Within r2SCAN+rVV10, Ac$_2$SiI$_2$ in R$\bar{3}$m (evaluated at temperature T = 600 K) is found to have a 3rd-order/2nd-order force ratio in percent for thermal displacements with classical statistics of 30, a percentage contribution of four-phonon processes to the scattering of heat-carrying phonons of 18 and a percentage contribution of tunneling to thermal conductivity of 6.
AlLuO$_3$ perovskite (evaluated at temperature T = 300 K) was studied in r2SCAN, where its 3rd-order/2nd-order force ratio in percent for thermal displacements with classical statistics equals 12, its percentage contribution of four-phonon processes to the scattering of heat-carrying phonons equals 5 and its percentage contribution of tunneling to thermal conductivity equals 5.
SrGe4O9 in P321 (at 600 K) was studied in r2SCAN, where its 3rd-order/2nd-order force ratio in percent for thermal displacements with classical statistics equals 19, its percentage contribution of four-phonon processes to the scattering of heat-carrying phonons equals 18 and its percentage contribution of tunneling to thermal conductivity equals 55.
Within r2SCAN, scheelite-type YVO4 in I41/a (at 300 K) is found to have a 3rd-order/2nd-order force ratio in percent for thermal displacements with classical statistics of 14, a percentage contribution of four-phonon processes to the scattering of heat-carrying phonons of 3 and a percentage contribution of tunneling to thermal conductivity of 5.
Within r2SCAN, PtSe in P4$_2$/mmc (evaluated at temperature T = 300 K) is found to have a 3rd-order/2nd-order force ratio in percent for thermal displacements with classical statistics of 14, a percentage contribution of four-phonon processes to the scattering of heat-carrying phonons of 9 and a percentage contribution of tunneling to thermal conductivity of 0.00.
Gd$_2$BaO$_4$ in Fd$\bar{3}$m (evaluated at temperature T = 300 K) was studied in r2SCAN, where its 3rd-order/2nd-order force ratio in percent for thermal displacements with classical statistics equals 16, its percentage contribution of four-phonon processes to the scattering of heat-carrying phonons equals 3 and its percentage contribution of tunneling to thermal conductivity equals 5.
Within r2SCAN, half-Heusler NiTiGe in F$\bar{4}$3m (evaluated at temperature T = 600 K) is found to have a 3rd-order/2nd-order force ratio in percent for thermal displacements with classical statistics of 18, a percentage contribution of four-phonon processes to the scattering of heat-carrying phonons of 9 and a percentage contribution of tunneling to thermal conductivity of 1.
MgNiO2 in I41/amd (at 300 K) was studied in r2SCAN+U, where its 3rd-order/2nd-order force ratio in percent for thermal displacements with classical statistics equals 15, its percentage contribution of four-phonon processes to the scattering of heat-carrying phonons equals 6 and its percentage contribution of tunneling to thermal conductivity equals 1.
gamma-Li$_3$PS$_4$ (evaluated at temperature T = 600 K) was studied in r2SCAN, where its 3rd-order/2nd-order force ratio in percent for thermal displacements with classical statistics equals 28, its percentage contribution of four-phonon processes to the scattering of heat-carrying phonons equals 24 and its percentage contribution of tunneling to thermal conductivity equals 14.
Within r2SCAN+rVV10, MnInAlSe4 in I-4 (at 300 K) is found to have a 3rd-order/2nd-order force ratio in percent for thermal displacements with classical statistics of 20, a percentage contribution of four-phonon processes to the scattering of heat-carrying phonons of 11 and a percentage contribution of tunneling to thermal conductivity of 1.
D03 WTa$_3$ (evaluated at temperature T = 600 K) was studied in r2SCAN, where its 3rd-order/2nd-order force ratio in percent for thermal displacements with classical statistics equals 13, its percentage contribution of four-phonon processes to the scattering of heat-carrying phonons equals 23 and its percentage contribution of tunneling to thermal conductivity equals 1.
Sr2AuP in P21/m (at 300 K) was studied in r2SCAN+rVV10, where its 3rd-order/2nd-order force ratio in percent for thermal displacements with classical statistics equals 19, its percentage contribution of four-phonon processes to the scattering of heat-carrying phonons equals 8 and its percentage contribution of tunneling to thermal conductivity equals 5.
Cd$_2$CaSb$_2$ in P$\bar{3}$m1 (evaluated at temperature T = 300 K) was studied in r2SCAN+rVV10, where its 3rd-order/2nd-order force ratio in percent for thermal displacements with classical statistics equals 25, its percentage contribution of four-phonon processes to the scattering of heat-carrying phonons equals 16 and its percentage contribution of tunneling to thermal conductivity equals 6.
Ni7PdSi8 in P-1 (at 300 K) was studied in r2SCAN, where its 3rd-order/2nd-order force ratio in percent for thermal displacements with classical statistics equals 18 and its percentage contribution of four-phonon processes to the scattering of heat-carrying phonons equals 3.
AuF4 in Fdd2 (at 300 K) was studied in r2SCAN, where its 3rd-order/2nd-order force ratio in percent for thermal displacements with classical statistics equals 19, its percentage contribution of four-phonon processes to the scattering of heat-carrying phonons equals 23 and its percentage contribution of tunneling to thermal conductivity equals 17.
omeiite (OsAs2) in Pnnm (at 300 K) was studied in r2SCAN, where its 3rd-order/2nd-order force ratio in percent for thermal displacements with classical statistics equals 11, its percentage contribution of four-phonon processes to the scattering of heat-carrying phonons equals 4 and its percentage contribution of tunneling to thermal conductivity equals 0.00.
NaKGeO$_3$ in Pna2$_1$ (evaluated at temperature T = 300 K) was studied in r2SCAN, where its 3rd-order/2nd-order force ratio in percent for thermal displacements with classical statistics equals 18, its percentage contribution of four-phonon processes to the scattering of heat-carrying phonons equals 16 and its percentage contribution of tunneling to thermal conductivity equals 27.
Within r2SCAN, BeZn$_2$O$_3$ in Imm2 (evaluated at temperature T = 600 K) is found to have a 3rd-order/2nd-order force ratio in percent for thermal displacements with classical statistics of 25, a percentage contribution of four-phonon processes to the scattering of heat-carrying phonons of 12 and a percentage contribution of tunneling to thermal conductivity of 4.
TaErO$_4$ in P2/c (evaluated at temperature T = 300 K) was studied in r2SCAN, where its 3rd-order/2nd-order force ratio in percent for thermal displacements with classical statistics equals 14, its percentage contribution of four-phonon processes to the scattering of heat-carrying phonons equals 5 and its percentage contribution of tunneling to thermal conductivity equals 5.
Within r2SCAN, Sc2O2S in P-3m1 (at 600 K) is found to have a 3rd-order/2nd-order force ratio in percent for thermal displacements with classical statistics of 20, a percentage contribution of four-phonon processes to the scattering of heat-carrying phonons of 10 and a percentage contribution of tunneling to thermal conductivity of 5.
Within r2SCAN, BaCaMg2Ge2 in P-3m1 (at 300 K) is found to have a 3rd-order/2nd-order force ratio in percent for thermal displacements with classical statistics of 17, a percentage contribution of four-phonon processes to the scattering of heat-carrying phonons of 17 and a percentage contribution of tunneling to thermal conductivity of 18.
Within r2SCAN, Hf$_5$Ge$_4$ in Pnma (evaluated at temperature T = 300 K) is found to have a 3rd-order/2nd-order force ratio in percent for thermal displacements with classical statistics of 13, a percentage contribution of four-phonon processes to the scattering of heat-carrying phonons of 3 and a percentage contribution of tunneling to thermal conductivity of 5.
Within r2SCAN, BiLaO$_3$ in R$\bar{3}$ (evaluated at temperature T = 300 K) is found to have a 3rd-order/2nd-order force ratio in percent for thermal displacements with classical statistics of 17, a percentage contribution of four-phonon processes to the scattering of heat-carrying phonons of 10 and a percentage contribution of tunneling to thermal conductivity of 22.
Ta$_6$S in P$\bar{1}$ (evaluated at temperature T = 600 K) was studied in r2SCAN, where its 3rd-order/2nd-order force ratio in percent for thermal displacements with classical statistics equals 17, its percentage contribution of four-phonon processes to the scattering of heat-carrying phonons equals 6 and its percentage contribution of tunneling to thermal conductivity equals 4.
Within r2SCAN+rVV10, β-HfNBr in R$\bar{3}$m (evaluated at temperature T = 300 K) is found to have a 3rd-order/2nd-order force ratio in percent for thermal displacements with classical statistics of 13, a percentage contribution of four-phonon processes to the scattering of heat-carrying phonons of 8 and a percentage contribution of tunneling to thermal conductivity of 0.00.
Ca2BiSbO6 in R3 (at 300 K) was studied in r2SCAN, where its 3rd-order/2nd-order force ratio in percent for thermal displacements with classical statistics equals 17, its percentage contribution of four-phonon processes to the scattering of heat-carrying phonons equals 5 and its percentage contribution of tunneling to thermal conductivity equals 9.